Task: estimate the r2SCAN result for Ti<sub>4</sub>InS<sub>8</sub> (space group F-43m, No. 216).
Answer: volume scaling exponent of the magnetic moment 0.54 and incompressibility K 66.3 GPa

Q: What does r2SCAN give for Mg<sub>2</sub>Y<sub>2</sub>La (space group Cmcm, No. 63)?
A: The volume scaling exponent of the magnetic moment is 9.76 and the incompressibility K is 36.4 GPa.

Task: estimate the r2SCAN result for CoTi<sub>4</sub>Ge (space group P4/mcc, No. 124).
Answer: volume scaling exponent of the magnetic moment 3.50 and incompressibility K 136 GPa

Task: estimate the r2SCAN result for PtTa<sub>6</sub>Sb (space group Pm-3, No. 200).
Answer: volume scaling exponent of the magnetic moment 2.61 and incompressibility K 215 GPa

Q: What does r2SCAN give for Cu<sub>3</sub>Co<sub>2</sub>Hf<sub>3</sub> (space group P-62m, No. 189)?
A: The volume scaling exponent of the magnetic moment is 5.05 and the incompressibility K is 143 GPa.

Task: estimate the r2SCAN result for Ni<sub>9</sub>Y<sub>2</sub>La (space group R-3m, No. 166).
Answer: volume scaling exponent of the magnetic moment 3.34 and incompressibility K 136 GPa

Q: What does r2SCAN give for YFeGe2 (space group P21/m)?
A: The volume scaling exponent of the magnetic moment is 1.89 and the incompressibility K is 92.4 GPa.

Q: What does r2SCAN+U give for WVO<sub>4</sub> (space group Pbcn, No. 60)?
A: The volume scaling exponent of the magnetic moment is 0.14 and the incompressibility K is 245 GPa.

Q: What does r2SCAN give for Ga<sub>3</sub>Ir<sub>4</sub>Mn (space group I4/mmm, No. 139)?
A: The volume scaling exponent of the magnetic moment is 0.33 and the incompressibility K is 241 GPa.

Q: What does r2SCAN+U give for Na<sub>2</sub>Ni(SeO<sub>4</sub>)<sub>2</sub>·2H<sub>2</sub>O (space group P-1, No. 2)?
A: The volume scaling exponent of the magnetic moment is -0.02 and the incompressibility K is 48.6 GPa.

Task: estimate the r2SCAN result for V3Mo2Al (space group P4/mmm).
Answer: volume scaling exponent of the magnetic moment 4.86 and incompressibility K 176 GPa

Q: What does r2SCAN give for In<sub>4</sub>CuY<sub>5</sub> (space group P4/mmm, No. 123)?
A: The volume scaling exponent of the magnetic moment is -0.06 and the incompressibility K is 63.2 GPa.